Calculated properties

According to r²SCAN with HSE06 band edges, Y₃Si₅ deposited on AlSb(001) (remark: this method failed a lab check: a barrier's change between two contacts on one III–V crystal; this method failed a lab check: a barrier's change between two nitrides or other such compounds on Si or Ge) has an n-type SBH of 0.70 eV and a p-type SBH of 0.87 eV. At the HSE06 + SOC level, hole-type charge carriers in In2 S5 Zn2 in R3m shows a Seebeck coefficient at 900 K and a carrier concentration of 1e+18 cm⁻³ of 448 μV/K, a Seebeck coefficient at 900 K and a carrier concentration of 1e+19 cm⁻³ of 444 μV/K, a Seebeck coefficient at 900 K and a carrier concentration of 1e+20 cm⁻³ of 249 μV/K and a Seebeck coefficient at 900 K and a carrier concentration of 1e+21 cm⁻³ of 61 μV/K. According to r²SCAN+rVV10, Mg1 Sr2 Te3 in Pnma has a DOS effective mass md* of the conduction band of 0.44 mₑ, an effective density of states in the conduction band at 300 K of 7.3e+18 per cm³, an energy difference between the first and second conduction bands of 0.10 eV, an effective hole mass of 0.95 mₑ, a mh* (DOS) of 0.96 mₑ and a 300 K effective density of valence-band states NV of 2.4e+19 per cm³. According to r²SCAN+rVV10, YB in Cmcm has a stiffness coefficient c11 of 161 GPa, a stiffness coefficient c12 of 46.8 GPa, a stiffness coefficient c13 of 1.5 GPa, a stiffness coefficient c22 of 105 GPa, a stiffness coefficient c23 of 19.0 GPa and a stiffness coefficient c33 of 270 GPa. According to r²SCAN, Fe5 Ti1 V4 in P4/mmm has a volume-specific absorption cross-section σ_abs/V of a small sphere in H₂O (400–700 nm) of 11 μm²/μm³ and a volume-specific absorption cross-section σ_abs/V of a small sphere in H₂O (700–1350 nm) of 5.9 μm²/μm³. At the r²SCAN+rVV10 level, Rb2CuTaS4 in Fddd shows an effective mass of holes in the a direction of 1.2 mₑ and a mh* along b of 6.5 mₑ. At the r²SCAN level, Au1 Ca1 Ga5 in P4/mmm shows a Drude plasma frequency of 6.29 eV, an RMS Fermi velocity of 9.37 ×10⁵ m/s, an electrical resistivity times electron MFP of 12.3 ×10⁻¹⁶ Ω m², a minimum unscreened plasma frequency of 5.47 eV, a Drude plasma energy (maximum over directions) of 6.67 eV and a best-axis ρλ of 11.2 ×10⁻¹⁶ Ω m². At the r²SCAN+rVV10 level, PbS in Cmcm shows an average atomic basin volume of lead from Bader analysis of 24.3 Å^3 and an average atomic basin volume of sulfur from Bader analysis of 27.3 Å^3.